Calculated properties

| Crystal | Space group | Theory | Remark | Result |
|---|---|---|---|---|
| ordered Mo₀.₂₅W₀.₇₅S₁.₇₅Te₀.₂₅ | P3m1, No. 156 | r2SCAN+D3(BJ) | - | mass density 7.379 g/cc; average nearest-neighbor distance 2.434 Å; lattice parameter along the a axis 3.210 Å; unit-cell edge length c 25.20 Å; average nearest-neighbor distance at the 6-coordinate Mo site 2.410 Å |
| BRu₆Zr₂ | Fm3̄m, No. 225 | DFT-PBEsol | - | mass density 10.46 g/cc; energy above the convex hull of competing phases 73 meV per atom; electronic density of states at the Fermi level N(EF) 1.12 per eV per atom |
| FeNbS₅ | P2₁/m, No. 11 | r2SCAN+rVV10 | - | mass density 3.85 g/cc |
| Y2ScZn | P4mm | DFT-r2SCAN | - | mass density 4.62 g/cc |
| non-crystalline Ni₅₀Si₃₂Co₁₈ | - | DFT-r2SCAN | a learned potential made the glass | ρ 7.408 g/cc; average coordination number 11.897; avg. bond length 2.478 Å; formation energy -0.317 eV/atom |
| S₄TaTl₃ | I4̄3m, No. 217 | DFT-r2SCAN | - | mass density 6.59 g/cc; energy above the convex hull of competing phases -53 meV per atom; E_coh 4.07 eV/atom |
| ReTa₃ | Fm3̄m, No. 225 | DFT-PBEsol | - | mass density 18.22 g/cc; energy above the convex hull of competing phases 36 meV per atom; electronic density of states at the Fermi level N(EF) 0.75 per eV per atom |
| Ge₃MnNi₅ | P6₃/mcm, No. 193 | DFT-r2SCAN | - | mass density 8.71 g/cc; energy above the convex hull of competing phases 51 meV per atom; E_coh 4.48 eV/atom; electronic density of states at the Fermi level N(EF) 0.48 per eV per atom |
| CrIr₄V₃ | Cmmm, No. 65 | DFT-r2SCAN | - | mass density 14.77 g/cc; energy above the convex hull of competing phases 23 meV per atom; E_coh 6.22 eV/atom; electronic density of states at the Fermi level N(EF) 0.71 per eV per atom |
| InSb2 | P4/mmm | r2SCAN+rVV10 | - | mass density 6.91 g/cc; E_coh 2.70 eV/atom; electronic density of states at the Fermi level N(EF) 0.504 per eV per atom |
| Magnéli phase O₉V₅ | - | r2SCAN+U | - | mass density 4.67 g/cc |
| N₅Ti₃W | Cmmm, No. 65 | DFT-r2SCAN | - | mass density 7.23 g/cc; E_coh 6.47 eV/atom; electronic density of states at the Fermi level N(EF) 0.31 per eV per atom |